Compound  Space group  Method  CBM spin splitting (G0W0+SOC, HSE06 starting point) [eV]  E_g (HSE06+G0W0+SOC) [eV]  Offset of the lowest unoccupied d level above the conduction band edge from HSE06-based G₀W₀ including spin-orbit coupling [eV]
Cu₂ZnMn(AsO₄)₂  P1  spin-polarised G₀W₀@HSE06 (with r2SCAN+U's spin-orbit coupling added)  0.00  2.29  3.66